DFT results

orthorhombic C3 Nb1 Ti2 in Pnma, No. 62 | r2SCAN | unit cell volume: 252.7 Å³ | number of formula units Z: 4
vacancy-ordered double perovskite Cs2TeCl6 in Fm-3m | BLYP | unit cell volume (36 atoms): 1378 Å³
Sr3ZnTa2O9 in P-3m1 | HSE06 | unit cell volume (15 atoms): 194.2 Å³ | volume per atom: 12.95 Å³
platinum | PBE | unit cell volume (4 atoms): 62.50 Å³